Crystal & Space group & Case & Functional & Result \\
\hline
Ga2Ba3O6 & I4/mmm & hole carriers & HSE06 + spin-orbit coupling & S (900 K, doping 1e+18 cm⁻³) 782 μV/K; S (900 K, doping 1e+19 cm⁻³) 584 μV/K; S (900 K, doping 1e+20 cm⁻³) 387 μV/K; S (900 K, doping 1e+21 cm⁻³) 204 μV/K \\
SrSiF6 & R-3m & hole carriers & r²SCAN + spin-orbit coupling & S (900 K, doping 1e+18 cm⁻³) 783 μV/K; S (900 K, doping 1e+19 cm⁻³) 584 μV/K; S (900 K, doping 1e+20 cm⁻³) 387 μV/K; S (900 K, doping 1e+21 cm⁻³) 195 μV/K \\
BaGeTeO6 & P-31c & conduction electrons & r²SCAN + spin-orbit coupling & S (900 K, doping 1e+18 cm⁻³) -553 μV/K; S (900 K, doping 1e+19 cm⁻³) -356 μV/K; S (900 K, doping 1e+20 cm⁻³) -173 μV/K \\
hexagonal antiperovskite Ba3SbN & - & hole carriers & HSE06 + spin-orbit coupling & S (900 K, doping 1e+18 cm⁻³) 552 μV/K; S (900 K, doping 1e+19 cm⁻³) 358 μV/K; S (900 K, doping 1e+20 cm⁻³) 190 μV/K; S (900 K, doping 1e+21 cm⁻³) 96 μV/K \\
Ba3P4O13 & P-1 & conduction electrons & r²SCAN + spin-orbit coupling & S (900 K, doping 1e+18 cm⁻³) -549 μV/K; S (900 K, doping 1e+19 cm⁻³) -352 μV/K; S (900 K, doping 1e+20 cm⁻³) -166 μV/K \\
Rb2Se2 & P-62m & conduction electrons & HSE06 + spin-orbit coupling & S (900 K, doping 1e+18 cm⁻³) -659 μV/K; S (900 K, doping 1e+19 cm⁻³) -462 μV/K; S (900 K, doping 1e+20 cm⁻³) -273 μV/K; S (900 K, doping 1e+21 cm⁻³) -116 μV/K \\
Mo2AlTlO8 & P-3m1 & conduction electrons & r²SCAN + spin-orbit coupling & S (900 K, doping 1e+18 cm⁻³) -844 μV/K; S (900 K, doping 1e+19 cm⁻³) -646 μV/K; S (900 K, doping 1e+20 cm⁻³) -447 μV/K; S (900 K, doping 1e+21 cm⁻³) -247 μV/K \\
Zn3HgSe4 & Pmn21 & hole carriers & HSE06 + spin-orbit coupling & S (900 K, doping 1e+18 cm⁻³) 648 μV/K; S (900 K, doping 1e+19 cm⁻³) 451 μV/K; S (900 K, doping 1e+20 cm⁻³) 261 μV/K; S (900 K, doping 1e+21 cm⁻³) 107 μV/K \\